Within bond-order (force field), Cd₅Se₂Te₃ in Cm, monoclinic is found to have a unit cell volume of 625.3 Å³ and a number of atoms in the cell of 20. Within DFT (PBEsol), CaSnTi₂O₆ in Amm2, orthorhombic is found to have a unit cell volume of 251.8 Å³ and a number of atoms in the cell of 20. MgAg7 in Fm-3m was studied in DFT (r2SCAN), where its unit cell volume equals 555.8 Å³ and its number of formula units Z equals 4. Within WC, MgCdZn₂S₄ in P4̄2m, tetragonal is found to have a unit cell volume of 170.4 Å³ and a number of atoms in the cell of 8. Within PET-MAD-S 1.6 (machine-learned potential), Zr2Ta2WC5 in C2/m is found to have a unit cell volume (20 atoms) of 232.6 Å³. Within hybrid DFT (HSE06), tin diselenide (SnSe₂) in P2₁, monoclinic is found to have a unit cell volume (12 atoms) of 415.3 Å³. UPt in Cmcm was studied in DFT (r2SCAN), where its unit cell volume (8 atoms) equals 183.2 Å³. SmLuO3 in Pnma was studied in DFT (PBE), where its unit cell volume equals 264.2 Å³, its number of formula units Z equals 4 and its volume per atom equals 13.21 Å³.